Formula & Symmetry & Method & Result \\
\hline
Pt3Cd3Sn2 & Pm & PET-OMAD-S (machine-learned potential) & unit cell volume 151.6 Å³; number of formula units Z 1 \\
La$_{2}$FeSi$_{2}$ & C2/m & r2SCAN meta-GGA & unit cell volume (20 atoms) 458.8 Å³; volume per atom 22.94 Å³ \\
Zn$_{6}$PbS$_{6}$Se & R3m & DFT (PBEsol) & volume of the conventional unit cell (hexagonal axes) 893.4 Å³; number of formula units Z 3; volume per atom 21.27 Å³ \\
La$_{8}$Ru$_{2}$Rh$_{3}$ & C2/m & r2SCAN meta-GGA & unit cell volume 781.8 Å³; number of atoms in the cell 26 \\
NiRu$_{2}$ & P$\bar{3}$m1 & SevenNet-l3i5 (machine-learned potential) & cell volume (Z = 1) 40.28 Å³; volume per atom 13.43 Å³ \\
ZrRuCoGa & P$\bar{4}$2m & MACE-MPA-0 (machine-learned potential) & cell volume 237.3 Å³; number of formula units Z 4 \\
PtSiO$_{4}$ & P$\bar{1}$ & r2SCAN meta-GGA & unit cell volume 595.7 Å³; number of formula units Z 8 \\
Mg$_{2}$Cd$_{4}$Se$_{5}$Te & P3m1 & HISS & cell volume V (Z = 1) 345.3 Å³ \\
CsBrI2 & R-3m & OFR2 & unit cell volume (hexagonal axes, Z = 3) 515.3 Å³ \\
Pd3Pt3Si2Ge & Pm & DFT (PBEsol) & unit-cell volume (Z = 1) 129.7 Å³ \\
CuInGeS$_{4}$ & I$\bar{4}$ & r²SCAN+rVV10 & unit cell volume 296.4 Å³; number of formula units Z 2; volume per atom 21.17 Å³ \\
PtRuPd2Ge4 & #6 & DFT (PBEsol) & unit cell volume (8 atoms) 124.9 Å³ \\